Computed values

HSE run on Ga2NAs [P3m1], +1% biaxial strain in the (0001) plane finished: theoretical band gap = 0.00 eV